{"formula": "tetragonal B2AsSb", "sg": "P-4m2, tetragonal", "case": "+2.4% biaxial strain in the (001) plane", "xc": "PBEsol", "elastic constant C33 [GPa]": 200.1, "elastic constant C44 [GPa]": 116.4, "energy relative to the unstrained cell [meV/atom]": 13.39, "mean in-plane stress, positive in tension [GPa]": 5.513, "Poisson's ratio (Hill average)": 0.142, "longitudinal speed of sound in a polycrystal [km/s]": 6.447}